Simulation summary

AgP10 (P-1) was studied in r2SCAN+rVV10 shifted to the HSE06 gap, where its calculated onset above band gap equals 0.23 eV, its onset of direct absorption at 10 per μm equals 2.48 eV, its direct absorption at 589 nm equals 1.6 per μm and its efficiency of an ideal solar cell 0.5 μm thick by direct absorption equals 22.1 %. CdMnPoO6 (P-31c) was studied in r2SCAN shifted to the HSE06 gap, where its calculated onset above band gap equals 0.38 eV, its onset of direct absorption at 10 per μm equals 3.16 eV, its direct absorption at 589 nm equals 0.00 per μm and its efficiency of an ideal solar cell 0.5 μm thick by direct absorption equals 5.7 %. ZnCoPdO4 (Imma) was studied in r2SCAN+U shifted to the HSE06 gap, where its calculated onset above band gap equals 0.14 eV, its onset of direct absorption at 10 per μm equals 1.82 eV, its direct absorption at 589 nm equals 11 per μm and its efficiency of an ideal solar cell 0.5 μm thick by direct absorption equals 29.5 %. gamma-cesium lead iodide (Pnma) was studied in r2SCAN shifted to the HSE06 gap with spin–orbit coupling, where its calculated onset above band gap equals 0.20 eV, its onset of direct absorption at 10 per μm equals 2.16 eV, its direct absorption at 589 nm equals 7.1 per μm and its efficiency of an ideal solar cell 0.5 μm thick by direct absorption equals 27.9 %.